With r²SCAN+rVV10, we obtain for monoclinic Ca3Sb2As4 in C2/m a cell volume of 459.0 Å³ and a number of atoms in the cell of 18.

Calculations on orthorhombic MgCaO2 in Pmmn with DFT (PBEsol) yield a cell volume of 92.03 Å³, a number of formula units Z of 2 and a volume per atom of 11.50 Å³.

With DFT (PBEsol), we obtain for orthorhombic SnGeSi2O8 in Pmmm a cell volume of 111.8 Å³ and a number of formula units Z of 1.

Calculations on trigonal RaSr2I2Br4 in P-3m1 with vdW-DF3-opt2 yield a cell volume of 344.4 Å³, a number of formula units Z of 1 and a volume per atom of 38.27 Å³.